First-principles data

[HSE06] AlN (aluminium nitride), (O(N) + Ga(Al)) complex: metastable donor level (+/0) above Ev = 4.70 eV, metastable donor level (+/0) below Ec = 0.89 eV, metastable acceptor level (0/-) above Ev = 4.42 eV, metastable acceptor level (0/-) below Ec = 1.18 eV
[r²SCAN] orthorhombic CaAu2F8 (Pnnm): me* along c = 2.4 m_e, b-axis electron effective mass = 19 m_e, electron mass parallel to the a-axis = 35 m_e
[r²SCAN] orthorhombic Zr6ZnC4 (Cmcm): Vzz at the Zn nucleus = -1.86 ×10²¹ V/m², asymmetry parameter η of the Zn EFG tensor = 0.88, Zn quadrupolar coupling constant CQ (absolute value) = 5.49 MHz, highest zero-field quadrupole resonance frequency of the Zn nuclei = 1.48 MHz
[r²SCAN] anti-K2NiF4-type Ca4As2O, under biaxial strain of -0.75% in the (100) plane: effective mass of electrons = 0.29 m_e
[r²SCAN+rVV10] hexagonal titanium (10-10) on top of tetragonal SrCu2O2 (100): shortest nearest-neighbour distance across the interface = 1.92 Å, dipole potential step across the interface = 1.31 eV
[HSE06] rhombohedral CaIn2TiO6 (R3), under 9 GPa pressure: calculated bandgap = 4.6 eV
[HSE12s] CaCo2O6 (P-31m), +2.25% uniaxial strain along [11-20]: net magnetic moment μ = 0.4 Bohr magnetons per atom
[PBEsol] tetragonal ScSbSe (P4/nmm), uniaxial ε_[001] = +4.5%, ε⊥ = 0: lowest optical-branch frequency at the BZ center (negative for an imaginary mode) = 45.26 cm-1